Ca2Mg3Ag2 (C2/m) | DFT-r2SCAN | volume of the conventional unit cell: 346.4 Å³ | number of atoms in the cell: 14
Rb3TeF (Pm-3m) | PET-OMAD-S+D3(BJ) (machine-learned potential) | volume of the conventional unit cell: 153.9 Å³ | number of formula units Z: 1 | volume per atom: 30.78 Å³